| Crystal | Space group | Method | Result |
|---|---|---|---|
| Cs2CeF6 | P-3m1 | DFT (PBE) | calculated minimum direct band gap 3.13 eV |
| Zn2PN3 | No. 36 | hybrid DFT (HSE06) | calculated minimum direct band gap 4.97 eV |
| VCl2·2H2O | Cmcm | r2SCAN+rVV10 | calculated minimum direct band gap 3.04 eV |
| lithium cobalt iron oxide LiCo3Fe2O8 | No. 166 | r2SCAN+U | calculated minimum direct band gap 2.21 eV |
| cesium zinc arsenide Cs4ZnAs2 | No. 166 | hybrid DFT (HSE06) | calculated minimum direct band gap 1.60 eV |
| monoclinic Na3AlF6 | - | DFT (PBE) | calculated minimum direct band gap 6.75 eV |
| Zn(OCN)2 | No. 12 | rev-vdW-DF2 | calculated minimum direct band gap 4.25 eV |
| Ba2SrSbN | No. 63 | hybrid DFT (HSE06) | calculated minimum direct band gap 1.38 eV |
| CsBH4S4 | I-4 | hybrid DFT (HSE06) | calculated minimum direct band gap 5.44 eV |
| Ag2SiSe3 | Cc | HSEsol | calculated minimum direct band gap 2.17 eV; density ρ 5.77 g/cm^3; decomposition energy (negative if stable) 5 meV atom⁻¹ |
| cesium barium plutonium oxide Cs2BaPuO6 | No. 225 | hybrid DFT (HSE06) | calculated minimum direct band gap 2.41 eV |
| barium bismuth scandium oxide Ba2BiScO6 | No. 225 | hybrid DFT (HSE06) | calculated minimum direct band gap 3.49 eV |
| silver rhodium selenide AgRhSe2 | No. 160 | hybrid DFT (HSE06) | calculated minimum direct band gap 1.37 eV |
| Cu4IBr2Cl | No. 6 | r2SCAN+rVV10 | calculated minimum direct band gap 1.05 eV |
| cesium potassium bismuth fluoride Cs2KBiF6 | No. 225 | hybrid DFT (HSE06) | calculated minimum direct band gap 6.49 eV |
| calcium rhenium oxide CaRe2O8 | No. 82 | DFT (r2SCAN) | calculated minimum direct band gap 3.97 eV |